Simulation summary

Crystal	Space group	System	Functional	Phonon frequency at 50% of cumulative κ_lat (grain size 100 nm) [cm-1]	Phonon frequency at 90% of cumulative κ_lat (grain size 100 nm) [cm-1]
CaZnO2	Pnma	at 300 K	r2SCAN meta-GGA	146	305